DFT results

At the r2SCAN meta-GGA level, rhombohedral Ca<sub>3</sub>Pt<sub>8</sub>Ga (R3m) shows an average QTAIM charge of Ca of 1.43 e, an average QTAIM charge of Pt of -0.60 e and an average QTAIM charge of Ga of 0.49 e.
According to r2SCAN meta-GGA, rhombohedral Mg<sub>16</sub>RhAl<sub>12</sub> (R3m) has an average QTAIM charge of Mg of 1.40 e, an average QTAIM charge of Rh of -2.61 e and an average QTAIM charge of Al of -1.65 e.
At the r2SCAN meta-GGA level, trigonal Hf<sub>3</sub>ZrC<sub>2</sub>Sb<sub>2</sub> (P3m1) shows an average QTAIM charge of Hf of 1.70 e, an average QTAIM charge of Zr of 1.62 e, an average QTAIM charge of C of -2.26 e and an average QTAIM charge of Sb of -1.10 e.
According to r2SCAN meta-GGA, hexagonal ReTc<sub>2</sub>N (P-6m2) has an average QTAIM charge of Re of 0.02 e, an average QTAIM charge of Tc of 0.60 e and an average QTAIM charge of N of -1.22 e.